Calculated properties

[DD-r2SCANH with spin-orbit coupling] Lu2MoO6 (space group C2/c): DD-r2SCANH minimum direct gap minus fundamental gap = 0.00 eV